Calculated properties

At the r2SCAN+rVV10 level, hexagonal C(0001) deposited on RbCl(100) shows a shortest nearest-neighbor distance across the interface of 3.36 Å and an interface dipole Δ of -0.0657 eV.